Computed values

Crystal & Space group & Method & B$_{0}$ [GPa] \\
\hline
Mg$_{8}$RhGa$_{2}$ & C2/m, No. 12 & DFT-r2SCAN & 53 \\